Nb5Cu (space group P4/mmm) by HSE06 hybrid DFT → density of electronic states g(E) within roughly 0.2 eV on either side of the Fermi level 0.834 states/eV per atom
Cd2Zn3S2Te3 (space group R3m), at 0.5 GPa by HSE06 hybrid DFT → cell volume per atom 27 Å³ per atom
Ti2PtGa (space group P4/mmm) by r2SCAN meta-GGA → enthalpy of formation -0.8 eV per atom
Pd8AuAl2 (space group Immm) by r2SCAN meta-GGA → density of states at the Fermi level 0.38 per eV per atom
Co3(C2O4)(SeO3)2 (space group C2/m) by r2SCAN+U → shear modulus G 28.8 GPa, Young's modulus 76.3 GPa, Poisson's ratio ν 0.32, ρ_calc 4.12 g cm⁻³, bulk modulus −V(∂P/∂V) 67.2 GPa, universal anisotropy 2.8
zinc blende gallium phosphide by r2SCAN meta-GGA → TO phonon wavenumber at the Brillouin zone centre 360 cm⁻¹; vs measured: zone-centre TO phonon = 366 cm⁻¹ (300 K, Raman)
NdAgS2 (space group R-3m) by r2SCAN meta-GGA → high-frequency dielectric constant ε_∞ (r2SCAN) 7.34
Ti4WRh3 (space group P4/mmm) by r2SCAN meta-GGA → imaginary dielectric function ε_2 (interband only) at 3 eV 17, imaginary dielectric function ε_2 (interband only) at 5 eV 12
TlPbBiCl6 (space group P-31c) by r2SCAN+rVV10 → mean Bader charge on thallium atoms 0.79 e, mean Bader charge on lead atoms 1.34 e, mean Bader charge on bismuth atoms 1.76 e, mean Bader charge on chlorine atoms -0.65 e
Ni2RuRh3 (space group Fddd) by r2SCAN meta-GGA → Ni atomic magnetic moment μ(Ni) 0.69 μ_B, Ru atomic magnetic moment μ(Ru) 0.32 μ_B
CaSc2Po4 (space group P2/m) by r2SCAN+rVV10 shifted to the HSE06 gap → calculated E_onset − E_g 0.82 eV, direct absorption edge (α = 10 μm⁻¹) 1.80 eV, linear absorption coefficient (direct transitions, 589 nm) 23 per μm, limiting efficiency of a 0.5-micrometre-thick solar cell based on the direct absorption spectrum 11.8 %
Y2AlTe (space group Cmcm) by r2SCAN+rVV10 → density of states at the Fermi level 0.60 per eV per atom
MnP4O11 (space group P2_1/c) by r2SCAN+U → nearest-neighbour P–O distance 1.46 angstrom, nearest-neighbour Mn–O distance 2.10 angstrom
WNi6Rh (space group I4/mmm) by r2SCAN + spin-orbit coupling → spin-only magnetisation 0.30 T
Zr4TaN4 (space group I4/m), (001) surface, 9.2 Å film by r2SCAN+SOC → density of electronic states g(E) within roughly 0.2 eV on either side of the Fermi level 0.319 states/eV per atom
CdZnSeS (space group P3m1) by r2SCAN meta-GGA → ε_s 9
RbSc5Se8 (space group C2/m) by r2SCAN meta-GGA → r2SCAN band gap without spin-orbit coupling 1.37 eV
NaAgF2 (space group P6_3/mmc) by PBEsol+D3(BJ) (remark: doubtful: it includes the strain energy of another functional's geometry) → enthalpy of formation -1.8 eV per atom
Pd4Au5Ga (space group C2/m) by r2SCAN meta-GGA → nearest-neighbour Pd–Ga distance 2.59 angstrom, nearest-neighbour Pd–Au distance 2.73 angstrom, Au–Au nearest-neighbor distance 2.79 angstrom
InGaF4 (space group C2/c) by r2SCAN meta-GGA → effective electron mass at 4° to the c direction 0.62 m_e, electron effective mass along [010] 0.72 m_e, electron effective mass at 4° from the normal to the bc plane 0.73 m_e
Cs3FCl2 (space group P-3m1) by SevenNet-0 (machine-learned potential) → lowest Γ-point phonon frequency excluding acoustic modes (imaginary reported as negative) 32.61 cm⁻¹
Zr2AuAl3 (space group R-3m) by r2SCAN meta-GGA → μ_0M_s 0.083 T, Fermi-level spin polarization 2 %
RbTmO2(0001) (R-3m)/PtP2(100) (Pa-3) by r2SCAN+rVV10 with HSE06 band edges (remark: 4f levels left out) → VBM of RbTmO2 relative to PtP2 0.0597 eV, CBM of RbTmO2 relative to PtP2 3.42 eV
Ca11Al14O32 (space group C2), p-type conduction by r2SCAN + spin-orbit coupling (remark: The holes are so heavy that they may hop rather than move in bands, which the calculation assumes) → 600 K Seebeck coefficient when doped to 1e+18 carriers per cubic centimeter 745 μV K⁻¹, 600 K Seebeck coefficient when doped to 1e+19 carriers per cubic centimeter 547 μV K⁻¹, 600 K Seebeck coefficient when doped to 1e+20 carriers per cubic centimeter 348 μV K⁻¹, 600 K Seebeck coefficient when doped to 1e+21 carriers per cubic centimeter 141 μV K⁻¹
NaBaRu2O8 (space group C2/m) by HSE06 hybrid DFT → calculated bandgap energy 0.0 eV
ZrCoSi (space group Pnma) by r2SCAN meta-GGA → bulk elastic modulus 165 GPa
Sc6SnSb5 (space group C2/m) by r2SCAN+rVV10 → 11 component of the elastic stiffness tensor in Voigt notation 115 GPa, 12 component of the elastic stiffness tensor in Voigt notation 41.8 GPa, 13 component of the elastic stiffness tensor in Voigt notation 57.5 GPa, 22 component of the elastic stiffness tensor in Voigt notation 115 GPa, 23 component of the elastic stiffness tensor in Voigt notation 57.9 GPa, 33 component of the elastic stiffness tensor in Voigt notation 98.6 GPa
ZrRu2Sn (space group Fm-3m), -0.5% biaxial strain in the (001) plane by MACE-MPA-0 (machine-learned potential) → lowest Γ-point phonon frequency excluding acoustic modes (imaginary reported as negative) 195.1 cm⁻¹
LaScRhSi2 (space group I-4m2), neutral Rh-on-Sc antisite, 25-atom cell by SCAN+rVV10 → density of electronic states g(E) within roughly 0.4 eV on either side of the Fermi level 0.397 states/eV per atom
Rb3TaPoSe3 (space group R3m) by r2SCAN+rVV10 → electric field gradient V_zz at Rb -4.54 ×10²¹ V/m², η_Q(Rb) 0.24, magnitude of e²qQ/h at the Rb site 14.6 MHz, Rb NQR frequency ν_NQR (highest line) 7.39 MHz, electric field gradient V_zz at Ta 7.62 ×10²¹ V/m², η_Q(Ta) 0.00
Ti5FeNi4 (space group P4/mmm) by r2SCAN meta-GGA → net magnetic moment μ 0.0 Bohr magnetons per atom
defect chalcopyrite CdAl2Te4 by r2SCAN+rVV10 → DOS-weighted average of E − E_VBM over occupied Te 5p states -2.01 eV